Simulation summary

Within isotropic Eliashberg theory in PBEsol, orthorhombic Sn2RhY in Cmcm is found to have a superconducting temperature by isotropic Eliashberg theory of 0.7 K. Within DFT-r2SCAN, hexagonal FeMn3Ta2 in P6_3/mmc is found to have a largest atomic moment of 2.25 μB, a magnetisation of 0.00 T, a size of the spin polarisation at Fermi level of 0.0 % and a lead of parallel spins over the best other order of -56 meV per magnetic atom. B2 PdCu in Pm-3m (-1% uniaxial strain along [110]) was studied in MACE-MPA-0 (machine-learned potential), where its lowest optical phonon at the zone centre (negative if imaginary) equals 193.7 cm⁻¹. Within Stillinger-Weber (force field), zinc-blende ZnSe ((111) biaxial strain, ε = -1%) is found to have an energy relative to the unstrained cell of 1.551 meV/atom and a mean in-plane stress, positive in tension of -1.097 GPa. Within HSE (25% exact exchange in Si, 33% in Ge) defect energies with mass action, Ge with 50% Si, doped with 10^19.5 cm⁻³ Ga, grown at 850 °C is found to have a log10 of the holes per cm³ of 19.50 and a supersaturation of -0.343 eV. hexagonal Be2IrBa in P6/mmm was studied in DFT-r2SCAN, where its net magnetic moment equals 0.0 μB/atom. Within r2SCAN+rVV10, BaSbS2F in P21 is found to have a density of 4.45 g/cm³, an energy above competing phases of 7 meV/atom and a cohesive energy of 4.41 eV/atom. Within DFT-r2SCAN, triclinic Sn2Na2Sb in P-1 is found to have a net magnetic moment of 0.0 μB/atom. cubic SrF2 in Fm-3m ((110) biaxial strain, ε = -1.2%) was studied in DFT-PBEsol, where its static dielectric constant equals 7. Experiment gives unstrained SrF2 (fluorite, Fm-3m) a static permittivity of 6.2 (298 K). Within DD-r2SCANH with spin-orbit coupling, rhombohedral Nb7Sr4Na5O24 in R3 is found to have an excess of the least direct gap over the band gap by DD-r2SCANH of 0.04 eV. Within PBEsol, quasi-harmonic to first order, elpasolite VKCs2F6 is found to have a mean linear thermal expansion at 300 K by PBEsol of 31.2 10⁻⁶/K and a mean Grüneisen parameter at 300 K by PBEsol of 1.63. rhombohedral Bi3Tl3Cs2 in R3m was studied in DFT-PBE, where its volume equals 43 Å³/atom. tetragonal AgLi4I5 in I-4 was studied in DFT-PBE, where its density equals 3.77 g/cm³, its energy above competing phases equals 1 meV/atom and its cohesive energy equals 2.60 eV/atom. rhombohedral Bi2Pd4ZrCa in R-3m was studied in LAK, where its density of states within about 0.2 eV of the Fermi level equals 0.198 states/eV per atom. Within r2SCANh, tetragonal PbF2 in P4/nmm is found to have a calculated least direct gap of 5.28 eV, a density of 8.75 g/cm³ and an energy above competing phases of 28 meV/atom. In experiments on PbF2 (CaF2 type, Fm-3m), the band gap is 5.0 eV (approximate). In experiments on PbF2 (phase not stated), the density is 8.24 g/cm³ (293 K, one of two values). tetragonal CaS2C2N2 in P-4m2 was studied in DFT-r2SCAN, where its density equals 2.01 g/cm³, its energy above competing phases equals 280 meV/atom and its cohesive energy equals 5.11 eV/atom.